DFT results

compound & space group & theory & nearest neighbours (B–O) [Å] & nearest neighbours (Cu–O) [Å] & nearest neighbours (Er–O) [Å] \\
\hline
B4CuEr2O10 & P2_1/c & r²SCAN+U & 1.41 & 1.94 & 2.19 \\